First-principles data

At the HSE06 hybrid DFT level, PbCd2ZnSe4 (space group P1, triclinic) shows an energy per atom referenced to the Pm-ordered phase with 62% unlike pairs of -1.674 meV per atom.